Computed values

melt-quenched amorphous Ta–Cu–Ir–Pt (62 at.% Ta, 23 at.% Cu, 8 at.% Ir and 7 at.% Pt) by r2SCAN (remark: a learned potential made the glass; some cells are partly ordered; this method failed its lab check) => total thermal conductivity (600 K) 9.72 W/(m K)
melt-quenched amorphous W–Zr–Ti–Si (61 at.% W, 13 at.% Zr, 9 at.% Ti and 17 at.% Si) by r2SCAN (remark: a learned potential made the glass; this method failed its lab check) => total thermal conductivity (600 K) 9.04 W/(m K)
melt-quenched amorphous Zr–Nb (54 at.% Zr and 46 at.% Nb) by r2SCAN (remark: a learned potential made the glass; some cells are partly ordered; this method failed its lab check) => total thermal conductivity (100 K) 2.49 W/(m K), total thermal conductivity (150 K) 3.53 W/(m K), total thermal conductivity (200 K) 4.53 W/(m K), total thermal conductivity (250 K) 5.51 W/(m K), total thermal conductivity (400 K) 8.47 W/(m K), total thermal conductivity (500 K) 10.5 W/(m K)
melt-quenched amorphous tantalum-yttrium (50 at.% Ta and 50 at.% Y) by r2SCAN (remark: a learned potential made the glass; this method failed its lab check) => total thermal conductivity (100 K) 1.61 W/(m K), total thermal conductivity (150 K) 2.28 W/(m K), total thermal conductivity (200 K) 2.92 W/(m K), total thermal conductivity (250 K) 3.56 W/(m K), total thermal conductivity (400 K) 5.49 W/(m K), total thermal conductivity (500 K) 6.80 W/(m K)